Co₄Cu₂IrNi [P2/m]
functional: PBEsol
cell volume (8 atoms): 89.92 Å³